r²SCAN run on HfMn₄Mo (F-43m) finished: quadrupole coupling size (Mo) = 0.675 MHz, highest NQR line (Mo) = 0.183 MHz, field gradient Vzz (Mn) = 1.59 ×10²¹ V/m², field gradient's asymmetry (Mn) = 0.79, quadrupole coupling size (Mn) = 12.7 MHz, highest NQR line (Mn) = 3.47 MHz